Bi4MgO8 [P-1]
functional: HSE06 + spin-orbit coupling
undoped Seebeck coefficient with scattering by density of states (900 K): -796 μV/K

CdBaSbF [P4/nmm, tetragonal]
functional: HSE06 + spin-orbit coupling
undoped Seebeck coefficient with scattering by density of states (600 K): -470 μV/K
undoped Seebeck coefficient with scattering by density of states (900 K): -347 μV/K